DFT results

TaHfCN in #123 by DFT-r2SCAN → conventional cell volume 45.46 Å³, number of atoms in the cell 4
Zr2ScMg in #99 by DFT-r2SCAN → unit cell volume (Z = 1) 93.35 Å³
Sr4LaZn in P4/mmm by DFT-r2SCAN → unit cell volume (Z = 1) 259.5 Å³
Nb2CP MAX phase by LAK → unit-cell volume (Z = 2) 111.7 Å³, volume per atom 13.96 Å³